Calculated properties

compound, theory, remark, result
pyrochlore-type Zr₂Am₂O₇, DFT-r2SCAN, -, average QTAIM atomic volume of Am 17.6 Å3; average QTAIM atomic volume of Zr 10.1 Å3; average QTAIM atomic volume of O 13.7 Å3
orthorhombic Rb₂PtS₂(011) with a rhombohedral NaHoS₂(0001) overlayer, r2SCAN+rVV10 with HSE06 band edges, 4f levels left out, valence band offset (NaHoS₂ relative to Rb₂PtS₂) -1.07 eV; conduction band offset (NaHoS₂ relative to Rb₂PtS₂) -0.373 eV